Calculated properties

## CuNiSe2O6 (P2_1/c)
r²SCAN+U results
unit cell volume: 225.2 Å³
number of atoms in the cell: 20

## Zn-In compound ZnIn8 (I4/mmm)
SevenNet-l3i5 (machine-learned potential) results
cell volume V (18 atoms): 478.9 Å³